First-principles data

According to DFT-r2SCAN, YIrSn (space group Pnma, no. 62) (remark: without LO-TO splitting) has a highest zone-center phonon frequency of 196 cm⁻¹.
At the r2SCAN+rVV10 with HSE06 band edges level, rhombohedral B₆As(0001) covered by trigonal ZrS₂(0001) shows a valence offset (film less substrate) of 1.73 eV and a conduction offset (film less substrate) of 0.0118 eV.